## orthorhombic KNi<sub>4</sub>(PO<sub>4</sub>)<sub>3</sub> in Pnnm, no. 58
r2SCAN+U shifted to the HSE06 gap results
refractive index at 589 nm (along a): 1.73
refractive index at 589 nm (along b): 1.71
refractive index at 589 nm (along c): 1.73